Task: estimate the PBEsol result for Lu<sub>2</sub>OSeF<sub>2</sub> (#166).
Answer: hole mass (harmonic mean over directions) 0.592 m_e, shear modulus (Hill average) 58.79 GPa, Young's modulus (Hill average) 152.1 GPa, elastic constant C11 207.5 GPa and elastic constant C12 109.7 GPa

Q: What does GFN1-xTB (tight binding) give for SnSi6C7 (R3m)?
A: The hole mass (harmonic mean over directions) is 1.599 m_e.

Q: What does LDA+U give for CuAl<sub>2</sub>Se<sub>3</sub>Br (#8) (remark: doubtful)?
A: The hole mass (harmonic mean over directions) is 0.802 m_e.

Task: estimate the r²SCAN result for YWN<sub>3</sub> (#6).
Answer: hole mass (harmonic mean over directions) 0.525 m_e

Task: estimate the LDA result for Cd<sub>2</sub>MgZnS<sub>2</sub>Se<sub>2</sub> (#6).
Answer: hole mass (harmonic mean over directions) 0.291 m_e

Task: estimate the PBEsol result for Sn<sub>4</sub>GeTe<sub>5</sub> (#79) (remark: doubtful: the gap is so narrow that the bands may be inverted).
Answer: hole mass (harmonic mean over directions) 0.152 m_e

Task: estimate the optB88-vdW result for NbIrPb (F-43m).
Answer: hole mass (harmonic mean over directions) 0.358 m_e, shear modulus (Hill average) 52.86 GPa, Young's modulus (Hill average) 142.3 GPa, elastic constant C11 232.3 GPa and elastic constant C12 114.8 GPa

Task: estimate the HSE06+D3 result for C<sub>4</sub>H<sub>8</sub>N<sub>2</sub>O<sub>2</sub>Se (#2) ([010] axis strained uniaxially by +3%) (remark: doubtful: two programs disagree under rVV10).
Answer: hole mass (harmonic mean over directions) 4.498 m_e

Q: What does rVV10 give for W<sub>3</sub>MoSO<sub>7</sub> (#6)?
A: The hole mass (harmonic mean over directions) is 0.565 m_e, the shear modulus (Hill average) is 51.47 GPa, the Young's modulus (Hill average) is 130.9 GPa, the highest zone-centre vibration of the computed cell is 683.1 cm⁻¹, the energy of mixing from W3MoS8 and W3MoO8 in the Pmm2 structure is 29.99 meV/atom and the Poisson's ratio (Hill average) is 0.271.

Task: estimate the LDA (VWN) result for LiNbIrTl (#216).
Answer: hole mass (harmonic mean over directions) 0.250 m_e

Task: estimate the PBEsol result for SnGe<sub>2</sub>Si<sub>3</sub>N<sub>8</sub> (#9) (remark: doubtful).
Answer: hole mass (harmonic mean over directions) 1.377 m_e

Task: estimate the rMS-RPBEl result for AlGa3SbAs3 (Pm) (remark: doubtful: the gap is so narrow that the bands may be inverted).
Answer: hole mass (harmonic mean over directions) 0.084 m_e

Task: estimate the GFN1-xTB (tight binding) result for B<sub>7</sub>NP<sub>6</sub> (#119) ((001) plane strained biaxially by +3%, remaining dimensions unchanged).
Answer: hole mass (harmonic mean over directions) 0.291 m_e, energy relative to the unstrained cell 24.85 meV/atom and mean in-plane stress, positive in tension 11.38 GPa

Q: What does r²SCAN give for B<sub>6</sub>P<sub>2</sub>AsSb<sub>3</sub> (#156)?
A: The hole mass (harmonic mean over directions) is 0.258 m_e.

Q: What does rev-vdW-DF2 give for TiPtS<sub>4</sub> (#10)?
A: The hole mass (harmonic mean over directions) is 0.485 m_e.

Task: estimate the PBEsol result for gamma-tellurium dioxide (under +4.5% shear between [010] and [100]) (remark: doubtful: two programs disagree under PBEsol).
Answer: hole mass (harmonic mean over directions) 2.856 m_e

Task: estimate the optB88-vdW result for Tl<sub>5</sub>Cl<sub>2</sub>Br<sub>3</sub> (#12) (remark: doubtful).
Answer: hole mass (harmonic mean over directions) 0.455 m_e

Task: estimate the LDA result for Mo<sub>3</sub>WTe<sub>8</sub> (#44) ([100] axis strained uniaxially by -0.8%).
Answer: hole mass (harmonic mean over directions) 1.412 m_e, energy relative to the unstrained cell 0.667 meV/atom and uniaxial stress, positive in tension -1.103 GPa

Task: estimate the TASK result for CdIn2SnN4 (I-42m) (remark: doubtful: the gap is so narrow that the bands may be inverted).
Answer: hole mass (harmonic mean over directions) 0.095 m_e

Task: estimate the BLYP result for Al<sub>4</sub>InNPAs<sub>3</sub> (#8).
Answer: hole mass (harmonic mean over directions) 0.386 m_e

Q: What does vdW-DF-C09 give for a 2D sheet of indium monoselenide (InSe) (uniaxial strain ε<sub>xx</sub> = +0.8%, x ∥ shortest lattice vector) (remark: doubtful)?
A: The hole mass (harmonic mean over directions) is 3.958 m_e.

Q: What does vdW-DF-C09 give for 15R-ZnS (R3m) (-0.75% uniaxial strain along [0001])?
A: The hole mass (harmonic mean over directions) is 0.399 m_e.
In the lab, unstrained ZnS (phase not stated) shows a hole mass of 0.58 m_e.

Q: What does HSE06 give for GeSSe (I212121) (remark: doubtful)?
A: The hole mass (harmonic mean over directions) is 0.595 m_e.

Task: estimate the SCC-DFTB+LJ (tight binding) result for C<sub>18</sub>H<sub>10</sub>S<sub>4</sub> (#2) (remark: doubtful).
Answer: hole mass (harmonic mean over directions) 2.481 m_e

Q: What does r²SCAN give for NaIn<sub>2</sub>Br<sub>3</sub> (#71)?
A: The hole mass (harmonic mean over directions) is 0.584 m_e.

Task: estimate the PBEsol result for In<sub>4</sub>Ga<sub>2</sub>AlP<sub>7</sub> (#160) ([1-100] axis strained uniaxially by +1%).
Answer: hole mass (harmonic mean over directions) 0.184 m_e, energy relative to the unstrained cell 0.699 meV/atom and uniaxial stress, positive in tension 1.003 GPa

Task: estimate the rVV10 result for C<sub>7</sub>H<sub>11</sub>NO<sub>5</sub> (#2) ([010] axis strained uniaxially by +2%) (remark: doubtful).
Answer: hole mass (harmonic mean over directions) 8.206 m_e

Q: What does MVS give for SrO2 (I4/mmm) (remark: doubtful)?
A: The hole mass (harmonic mean over directions) is 2.416 m_e.

Task: estimate the LDA result for CH<sub>3</sub>Cl<sub>3</sub>Sn (#62) (pressurized to 4 GPa).
Answer: hole mass (harmonic mean over directions) 1.411 m_e

Q: What does r²SCAN give for Hg<sub>3</sub>Mg<sub>5</sub>S<sub>7</sub>Se (#156)?
A: The hole mass (harmonic mean over directions) is 0.464 m_e.

Task: estimate the WC result for TiSiC<sub>2</sub> (#156).
Answer: hole mass (harmonic mean over directions) 0.338 m_e

Task: estimate the r²SCAN+D3(BJ) result for C<sub>2</sub>N<sub>2</sub>S<sub>3</sub> (#62).
Answer: hole mass (harmonic mean over directions) 2.582 m_e